Computed values

Calculations on MgZn2S3 (Cmc2_1) with DFT-PBEsol yield a unit-cell volume (24 atoms) of 487.3 Å³.
Calculations on MgCoGe (P4/nmm) with MACE-MPA-0 (machine-learned potential) yield a cell volume V (6 atoms) of 94.15 Å³.